DFT results

AlFe2Y [Pmma, orthorhombic]
functional: the RPA on formation and cohesion (on r²SCAN's orbitals)
RPA cohesive energy: 4.27 eV/atom
ACFDT-RPA formation energy: -0.285 eV/atom

germanium selenide (GeSe) [Cmcm, orthorhombic]
functional: the RPA on formation and cohesion (on r²SCAN's orbitals)
RPA cohesive energy: 3.23 eV/atom
observed: GeSe (Pnma): cohesive energy 642 kJ/mol, or 3.33 eV per atom (heats of formation)

orthorhombic calcium hydride
functional: the RPA on formation and cohesion (on r²SCAN's orbitals)
RPA cohesive energy: 2.71 eV/atom
ACFDT-RPA formation energy: -0.64 eV/atom
observed: cohesive energy 2.75 eV per atom, formation enthalpy -186.2 kJ/mol (298 K)

AlTi3C4 [Pm-3m, cubic]
functional: the RPA on formation and cohesion (on r²SCAN's orbitals)
RPA cohesive energy: 6.19 eV/atom